WRuPt4 in C2/m by r²SCAN → elastic constant C44 125 GPa, elastic constant C55 107 GPa, elastic constant C66 150 GPa, elastic constant C15 29.1 GPa, elastic constant C25 -25.3 GPa, elastic constant C35 -9.4 GPa
V5Ru6Ge in P2/m by r²SCAN → elastic constant C11 407 GPa, elastic constant C12 181 GPa, elastic constant C13 180 GPa, elastic constant C22 417 GPa, elastic constant C23 184 GPa, elastic constant C33 420 GPa
CaMoO3 in P2_1/c by r2SCAN+U → elastic constant C11 359 GPa, elastic constant C12 91.3 GPa, elastic constant C13 98.4 GPa, elastic constant C22 258 GPa, elastic constant C23 161 GPa, elastic constant C33 300 GPa
Ba2CuZn in P63/mmc by r2SCAN+rVV10 → elastic constant C11 30.1 GPa, elastic constant C12 22.0 GPa, elastic constant C13 7.9 GPa, elastic constant C33 19.6 GPa, elastic constant C44 3.3 GPa
ErCo3Si2 in Imma by r²SCAN → elastic constant C44 137 GPa, elastic constant C55 117 GPa, elastic constant C66 118 GPa
MnHP2O7 in P2_1/c by r2SCAN+U → elastic constant C11 81.1 GPa, elastic constant C12 27.7 GPa, elastic constant C13 12.1 GPa, elastic constant C22 169 GPa, elastic constant C23 13.4 GPa, elastic constant C33 48.8 GPa
TlSe-type In0.5Ga0.5Te by r2SCAN+rVV10 → elastic constant C11 36.8 GPa, elastic constant C12 13.8 GPa, elastic constant C13 17.3 GPa, elastic constant C33 69.7 GPa, elastic constant C44 18.9 GPa, elastic constant C66 16.5 GPa
Ti3Sn5S12 in Pm by r2SCAN+rVV10 → elastic constant C46 -1.9 GPa
FeNi6Cu in P-6m2 by r²SCAN → elastic constant C11 333 GPa, elastic constant C12 164 GPa, elastic constant C13 118 GPa, elastic constant C33 390 GPa, elastic constant C44 69.1 GPa
Y3AuO6 in P-1 by r²SCAN → elastic constant C45 4.0 GPa, elastic constant C46 -7.1 GPa, elastic constant C56 -8.1 GPa
Ag2Cr2GeS6 in C2/m by r²SCAN → elastic constant C46 2.8 GPa
CaLaAg3 in Cmcm by r²SCAN → elastic constant C11 52.5 GPa, elastic constant C12 33.8 GPa, elastic constant C13 37.3 GPa, elastic constant C22 76.9 GPa, elastic constant C23 54.0 GPa, elastic constant C33 78.7 GPa
K2EuWO4(PO4) in Ibca by r²SCAN → elastic constant C44 17.0 GPa, elastic constant C55 8.0 GPa, elastic constant C66 25.4 GPa
Li2US3 in C2/m by r²SCAN → elastic constant C46 -4.7 GPa
PaO(AsO4) in C2/c by r²SCAN → elastic constant C11 174 GPa, elastic constant C12 26.7 GPa, elastic constant C13 76.3 GPa, elastic constant C22 18.9 GPa, elastic constant C23 7.6 GPa, elastic constant C33 145 GPa
Y8RhZn2 in C2/m by r²SCAN → elastic constant C44 34.3 GPa, elastic constant C55 6.0 GPa, elastic constant C66 38.5 GPa, elastic constant C15 -0.3 GPa, elastic constant C25 2.1 GPa, elastic constant C35 -6.6 GPa